First-principles data

| crystal | symmetry | case | method | result |
|---|---|---|---|---|
| Mg6O7Zn | R-3m | at 2 GPa | PBEsol | lowest zone-center optical phonon frequency (negative if imaginary) 94.30 1/cm; direction-averaged lattice contribution to the thermal conductivity at 300 K 17.54 W m⁻¹ K⁻¹; κph(300 K) perpendicular to the c axis 21.04 W m⁻¹ K⁻¹; phonon thermal conductivity along the c-axis at 300 K 10.54 W m⁻¹ K⁻¹; mean phonon thermal conductivity κph at 300 K, excluding phonon-isotope scattering 18.70 W m⁻¹ K⁻¹ |
| AuBaTe3Y | Cmcm | - | an optimally tuned hybrid with spin-orbit coupling | calculated E_gap 1.2 eV |
| Al4Au3Ca2Zn | P-4m2 | - | r²SCAN | Ca 3d projected DOS at the Fermi level (states/eV per Ca atom) 0.44; Au 5d projected DOS at the Fermi level (states/eV per Au atom) 0.090; Zn 3d projected DOS at the Fermi level (states/eV per Zn atom) 0.013; Al 3p projected DOS at the Fermi level (states/eV per Al atom) 0.51 |
| HfLaSn | P4/nmm | - | r²SCAN | site-projected magnetic moment of Hf 0.44 μB |
| AlHPRb | P63mc | -1.5% equibiaxial strain in (0001) | r²SCAN | lowest zone-center optical phonon frequency (negative if imaginary) 63.60 1/cm |
| YCuSnTe3 | Cmcm | - | r²SCAN+rVV10 | energy offset between the first and second valence bands 0.01 eV |
| ClI2Na7O2 | I4/mmm | - | r²SCAN | average Bader volume of Na 9.7 Å^3; average Bader volume of O 22.1 Å^3; average Bader volume of I 54.1 Å^3; average Bader volume of Cl 39.8 Å^3 |
| tetragonal SRO | I4/mcm | neutral O vacancy (V_O), 4a position, fractional coordinates 0, 0, 0.25, oxygen-rich environment | r²SCAN | ΔEf 3.7 eV |
| CrGdO6S | P-31c | - | r²SCAN+U | energy above the ground-state hull 315 meV per atom; crystallographic density Dx 5.68 g/cc |
| mullite-type GdMn2O5 | - | - | r²SCAN+U | hole eff. mass (a direction) 4.2 m_0; hole effective mass along the c axis 4.5 m_0 |
| ClDyMoO4 | C2/m | O-site N (N_O), Wyckoff site 8j, x = 0.2, y = 0.31, z = 0.15, optimal growth conditions for forming the defect | r²SCAN with HSE06 band edges | formation energy at the VBM for charge state +1 1.82 eV; formation energy at the VBM for charge state 0 3.11 eV; formation energy at the VBM for charge state -1 4.65 eV |
| Bi2NbTi8 | C2/m | - | r²SCAN | ħω_p 1.12 eV; root-mean-square Fermi velocity 1.49 ×10⁵ m/s; ρλ 61.7 ×10⁻¹⁶ Ω m²; ωp,min 0.71 eV; maximum plasma energy ħω_p 1.31 eV; resistivity scaling figure of merit ρλ for the best axis 47.0 ×10⁻¹⁶ Ω m² |
| B2Nb2Ru5Sn | P4/mbm | - | r²SCAN | EFG tensor eigenvalue Vzz for Nb 4.93 ×10²¹ V/m²; asymmetry parameter of the electric field gradient at Nb 0.81; Nb quadrupolar coupling constant CQ (absolute value) 38.1 MHz; highest zero-field quadrupole resonance frequency of the Nb nuclei 6.00 MHz; EFG tensor eigenvalue Vzz for Sn 9.00 ×10²¹ V/m²; asymmetry parameter of the electric field gradient at Sn 0.00 |
| Sr3(AsO4)2 (strontium arsenate) | R-3m | - | r²SCAN | bulk elastic modulus 92 GPa |
| Ca19Sr(115) surface | P4/mmm | Ca19Sr termination above Ca19Sr | r²SCAN | E_vac − EF 3.0 eV |
| Ba3CrO5 | I4/mcm | - | r²SCAN+U | V/N 17 Å^3/atom |